Within r2SCAN meta-GGA, the 193Ir Mössbauer spectrum of Al₅IrSc₆ (space group Cmmm) is found to have an isomer shift at Ir nuclei with respect to a metallic Ir absorber of 1.23 mm/s.
Within r2SCAN meta-GGA, the 193Ir Mössbauer spectrum of IrPdNa₂F₈ (space group P1̄) is found to have an isomer shift at Ir nuclei with respect to a metallic Ir absorber of -1.69 mm/s.
The 193Ir Mössbauer spectrum of Ir₂MgY₂ (space group C2/c) was studied in r2SCAN meta-GGA, where its isomer shift at Ir nuclei with respect to a metallic Ir absorber equals 1.80 mm/s.
The 193Ir Mössbauer spectrum of In₉Ir₄Y₁₁ (space group Cmmm) was studied in r2SCAN meta-GGA, where its isomer shift at Ir nuclei with respect to a metallic Ir absorber equals 1.57 mm/s.
The 193Ir Mössbauer spectrum of MnIrO4 (space group I41md) was studied in r2SCAN meta-GGA, where its isomer shift at Ir nuclei with respect to a metallic Ir absorber equals -0.73 mm/s.
Within r2SCAN meta-GGA, the 193Ir Mössbauer spectrum of Al₃Ir₂NiTi₃ (space group P6̄2m) is found to have an isomer shift at Ir nuclei with respect to a metallic Ir absorber of 1.48 mm/s.
Within r2SCAN meta-GGA, the 193Ir Mössbauer spectrum of Ir₂SrBa₃O₉ (space group C2/c) is found to have an isomer shift at Ir nuclei with respect to a metallic Ir absorber of 0.13 mm/s.
The 193Ir Mössbauer spectrum of Ir₂Ac₄S (space group R3̄m) was studied in r2SCAN+rVV10, where its isomer shift at Ir nuclei with respect to a metallic Ir absorber equals 3.35 mm/s.
Within r2SCAN meta-GGA, the 193Ir Mössbauer spectrum of IrRh₄Fe (space group Pmmm) is found to have an isomer shift at Ir nuclei with respect to a metallic Ir absorber of 0.66 mm/s.
Within r2SCAN meta-GGA, the 193Ir Mössbauer spectrum of Sc2IrPdGa4 (space group Amm2) is found to have an isomer shift at Ir nuclei with respect to a metallic Ir absorber of 0.34 mm/s.
Within r2SCAN meta-GGA, the 193Ir Mössbauer spectrum of Cs2Rb3IrO6 (space group C2/m) is found to have an isomer shift at Ir nuclei with respect to a metallic Ir absorber of 1.34 mm/s.
Within r2SCAN meta-GGA, the 193Ir Mössbauer spectrum of Ga₃IrSc₂ (space group Fmmm) is found to have an isomer shift at Ir nuclei with respect to a metallic Ir absorber of 0.48 mm/s.
Within r2SCAN meta-GGA, the 193Ir Mössbauer spectrum of Ir₂Ge₅ (space group C2/c) is found to have an isomer shift at Ir nuclei with respect to a metallic Ir absorber of 0.14 mm/s.
The 193Ir Mössbauer spectrum of PtIrSb₄ (space group P2₁/c) was studied in r2SCAN meta-GGA, where its isomer shift at Ir nuclei with respect to a metallic Ir absorber equals -0.32 mm/s.
Within r2SCAN meta-GGA, the 193Ir Mössbauer spectrum of PtIr₄Rh₄ (space group I4/mmm) is found to have an isomer shift at Ir nuclei with respect to a metallic Ir absorber of 0.28 mm/s.
Within r2SCAN meta-GGA, the 193Ir Mössbauer spectrum of Ir₂Co₃La₈ (space group C2/m) is found to have an isomer shift at Ir nuclei with respect to a metallic Ir absorber of 3.45 mm/s.